- Cu2MgSnTe4 (space group I-42m, #121): r2SCAN+rVV10 S_vib at 50 K 59.2 J/(mol K), S_vib at 100 K 140.0 J/(mol K), S_vib at 200 K 256.0 J/(mol K), S_vib at 298 K 331.2 J/(mol K), S_vib at 600 K 468.0 J/(mol K), S_vib at 1000 K 568.8 J/(mol K)
- LiBeAs (space group P4/nmm, #129): r²SCAN S_vib at 50 K 3.9 J/(mol K), S_vib at 100 K 16.2 J/(mol K), S_vib at 200 K 45.0 J/(mol K), S_vib at 298 K 68.4 J/(mol K), S_vib at 600 K 116.1 J/(mol K), S_vib at 1000 K 153.3 J/(mol K)
- CsPt2Se3 (space group R-3m, #166): r2SCAN+rVV10 S_vib at 50 K 43.8 J/(mol K), S_vib at 100 K 100.2 J/(mol K), S_vib at 200 K 184.8 J/(mol K), S_vib at 298 K 240.6 J/(mol K), S_vib at 600 K 342.6 J/(mol K), S_vib at 1000 K 418.8 J/(mol K)
- C18H14MnN8O4 (space group P-1, #2): r2SCAN+rVV10 S_vib at 50 K 81 J/(mol K), S_vib at 100 K 212 J/(mol K), S_vib at 200 K 446 J/(mol K), S_vib at 298 K 634 J/(mol K), S_vib at 600 K 1084 J/(mol K), S_vib at 1000 K 1508 J/(mol K)
- As2O2Cl6 (space group P21/c, #14): r2SCAN+rVV10 S_vib at 50 K 55 J/(mol K), S_vib at 100 K 124 J/(mol K), S_vib at 200 K 231 J/(mol K), S_vib at 298 K 310 J/(mol K), S_vib at 600 K 468 J/(mol K), S_vib at 1000 K 592 J/(mol K)
- CrSiSe3 (space group R-3, #148): r2SCAN+rVV10 S_vib at 50 K 14.0 J/(mol K), S_vib at 100 K 48.0 J/(mol K), S_vib at 200 K 107.5 J/(mol K), S_vib at 298 K 150.5 J/(mol K), S_vib at 600 K 232.5 J/(mol K), S_vib at 1000 K 295.0 J/(mol K)
- Pt3Cd (space group Cmmm, #65): r²SCAN S_vib at 50 K 22.8 J/(mol K), S_vib at 100 K 66.0 J/(mol K), S_vib at 200 K 126.4 J/(mol K), S_vib at 298 K 164.8 J/(mol K), S_vib at 600 K 233.2 J/(mol K), S_vib at 1000 K 284.0 J/(mol K)
- LaNi2AsN (space group Cmcm, #63): r²SCAN S_vib at 50 K 10.0 J/(mol K), S_vib at 100 K 43.0 J/(mol K), S_vib at 200 K 103.5 J/(mol K), S_vib at 298 K 147.0 J/(mol K), S_vib at 600 K 230.0 J/(mol K), S_vib at 1000 K 292.5 J/(mol K)
- K2Mg3Cl8 (space group C2/m): r2SCAN+rVV10 S_vib at 50 K 47 J/(mol K), S_vib at 100 K 147 J/(mol K), S_vib at 200 K 316 J/(mol K), S_vib at 298 K 433 J/(mol K), S_vib at 600 K 651 J/(mol K), S_vib at 1000 K 815 J/(mol K)
- Pt5AgSi (space group P4/mmm, #123): r²SCAN S_vib at 50 K 40.6 J/(mol K), S_vib at 100 K 110.6 J/(mol K), S_vib at 200 K 209.3 J/(mol K), S_vib at 298 K 273.7 J/(mol K), S_vib at 600 K 392.7 J/(mol K), S_vib at 1000 K 480.9 J/(mol K)
- NaNpO2(CO3) (space group Pmn21, #31): r²SCAN S_vib at 50 K 20.8 J/(mol K), S_vib at 100 K 59.2 J/(mol K), S_vib at 200 K 127.2 J/(mol K), S_vib at 298 K 178.4 J/(mol K), S_vib at 600 K 288.8 J/(mol K), S_vib at 1000 K 381.6 J/(mol K)
- CsLiF2 (space group C2/c, #15): r²SCAN S_vib at 50 K 20.0 J/(mol K), S_vib at 100 K 48.8 J/(mol K), S_vib at 200 K 93.2 J/(mol K), S_vib at 298 K 126.0 J/(mol K), S_vib at 600 K 190.0 J/(mol K), S_vib at 1000 K 240.0 J/(mol K)
- SrNiIn4 (space group Cmcm): r²SCAN S_vib at 50 K 43.2 J/(mol K), S_vib at 100 K 112.8 J/(mol K), S_vib at 200 K 204.6 J/(mol K), S_vib at 298 K 262.2 J/(mol K), S_vib at 600 K 365.4 J/(mol K), S_vib at 1000 K 441.6 J/(mol K)
- ScIn3S6 (space group P21/m, #11): r²SCAN S_vib at 50 K 36 J/(mol K), S_vib at 100 K 105 J/(mol K), S_vib at 200 K 228 J/(mol K), S_vib at 298 K 316 J/(mol K), S_vib at 600 K 483 J/(mol K), S_vib at 1000 K 609 J/(mol K)
- Zr4N3 (space group C2/m, #12): r²SCAN S_vib at 50 K 5.6 J/(mol K), S_vib at 100 K 31.5 J/(mol K), S_vib at 200 K 91.7 J/(mol K), S_vib at 298 K 143.5 J/(mol K), S_vib at 600 K 252.0 J/(mol K), S_vib at 1000 K 338.1 J/(mol K)
- ZnMn2GeO6 (space group R3, #146): r2SCAN+U S_vib at 50 K 8 J/(mol K), S_vib at 100 K 36 J/(mol K), S_vib at 200 K 107 J/(mol K), S_vib at 298 K 174 J/(mol K), S_vib at 600 K 322 J/(mol K), S_vib at 1000 K 443 J/(mol K)